[mTASK] Sr3InPO3 (P63/mmc): electron effective mass = 0.33 m_e